First-principles data

In$_5$AuSc (P4/mmm) by PET-OMAD-S (machine-learned potential) -> C$_{44}$ 10.50 GPa, Voigt-Reuss-Hill Poisson ratio ν$_{VRH}$ 0.411, aggregate compressional wave velocity V$_P$ 3.105 km/s, transverse wave speed c$_T$ in a polycrystalline solid 1.204 km/s, elastic-constant Debye temperature T$_D$ 143.3 K